Calculations on Sn<sub>2</sub>Mg<sub>3</sub>La [C2/m] with r2SCAN meta-GGA yield a mean Bader charge (La) of 1.40 e, a mean Bader charge (Mg) of 1.27 e and a mean Bader charge (Sn) of -2.60 e.
With r2SCAN+rVV10, we obtain for ULaK<sub>2</sub>Te<sub>4</sub> [P2/m] a mean Bader charge (K) of 0.80 e, a mean Bader charge (La) of 1.75 e, a mean Bader charge (U) of 1.73 e and a mean Bader charge (Te) of -1.27 e.